Simulation summary

Formula, Space group, Method, Result
Al3MgNOF12, P1, r2SCAN+rVV10, unit cell volume (54 atoms) 599.9 Å³; volume per atom 11.11 Å³
Fe2Ni, I4/mmm, PET-OMat-S (machine-learned potential), volume of the conventional unit cell (6 atoms) 68.38 Å³
InScN2, P3m1, MS2, volume of the unit cell (4 atoms) 59.61 Å³; volume per atom 14.90 Å³
ZnNi8Zr3, R3m, r²SCAN, unit cell volume (hexagonal axes) 475.6 Å³; number of atoms in the cell 36
Co2TaB4, P42/nmc, r²SCAN, cell volume 117.0 Å³; number of atoms in the cell 14; volume per atom 8.360 Å³
M'-yttrium tantalate, -, PET-OMAD-S (machine-learned potential), volume of the unit cell 145.2 Å³; number of formula units Z 2
CaLiSb, P4/nmm, PBE, volume of the conventional unit cell 151.1 Å³; number of atoms in the cell 6
GeSi4, C2, GFN1-xTB (tight binding), unit cell volume 448.9 Å³; number of formula units Z 4; volume per atom 22.44 Å³
Ta5MoB4, Pmmm, PBE, unit cell volume (Z = 1) 125.7 Å³; volume per atom 12.57 Å³
Pt13B2, P-1, r²SCAN, unit cell volume 228.2 Å³; number of atoms in the cell 15
Sr3Al2MoO9, P-3m1, r2SCAN+D3(BJ)-ATM, cell volume V (15 atoms) 168.7 Å³
V4NbGe4, I4/m, r²SCAN, unit cell volume 275.1 Å³; number of formula units Z 2